Formula & Symmetry & Theory & Result \\
\hline
RbY(SeO3)2 & Pnma, no. 62 & r2SCAN meta-GGA & cell volume V 704.8 Å³; number of formula units Z 4 \\
Dy2CoSi2 & C2/m & DFT (PBE) & unit cell volume 375.6 Å³; number of atoms in the cell 20 \\